* Al$_{2}$AcLaO$_{6}$ in P4/mmm, tetragonal, at: M: r²SCAN, harmonic, at constant volume harmonic heat capacity C$_{V}$ at 298 K (r2SCAN) 189 J/(mol K)
* CaK$_{6}$TeSe$_{3}$ in P6$_{3}$mc, hexagonal, element: K: r²SCAN+rVV10, harmonic, at constant volume harmonic heat capacity C$_{V}$ at 298 K (r2SCAN) 267 J/(mol K)